{"compound": "C2InNb4Sn", "space_group": "#187", "method": "DFT-r2SCAN", "unit cell volume (Z = 1) [Å³]": 126.9}
{"compound": "AsNOTh2", "space_group": "#156", "method": "r2SCAN+rVV10", "volume of the unit cell [Å³]": 98.84, "number of atoms in the cell": 5, "volume per atom [Å³]": 19.77}
{"compound": "AuAg9In2", "space_group": "Cmmm", "method": "DFT-PBEsol", "cell volume V (Z = 2) [Å³]": 417.4}
{"compound": "GeSi", "space_group": "#156", "method": "GFN1-xTB (tight binding)", "volume of the unit cell [Å³]": 138.5, "number of formula units Z": 3, "volume per atom [Å³]": 23.09}
{"compound": "CoSbO4", "space_group": "C2/c", "method": "DFT-r2SCAN", "unit cell volume (Z = 4) [Å³]": 292.7, "volume per atom [Å³]": 12.20}
{"compound": "As2HfTi2Zr", "space_group": "#107", "method": "DFT-r2SCAN", "cell volume V (12 atoms) [Å³]": 209.6, "volume per atom [Å³]": 17.47}
{"compound": "MgTiN2", "space_group": "R-3m", "method": "DFT-r2SCAN", "unit cell volume (hexagonal axes, 12 atoms) [Å³]": 117.0}
{"compound": "Au4Sb2Te3", "space_group": "#12", "method": "r2SCAN+rVV10", "unit cell volume (Z = 2) [Å³]": 432.9}
{"compound": "CuZn23O24", "space_group": "Cmmm", "method": "r2SCANh", "unit cell volume [Å³]": 924.5, "number of atoms in the cell": 96}
{"compound": "Ag2MgSe4Zr", "space_group": "#82", "method": "DFT-HSE06", "unit cell volume (Z = 2) [Å³]": 443.5}
{"compound": "AlGaLi6Mg6P8", "space_group": "#111", "method": "r2SCANh", "unit cell volume [Å³]": 408.5, "number of atoms in the cell": 22}
{"compound": "Er3InS6", "space_group": "Pnnm", "method": "DFT-r2SCAN", "unit cell volume [Å³]": 833.2, "number of atoms in the cell": 40}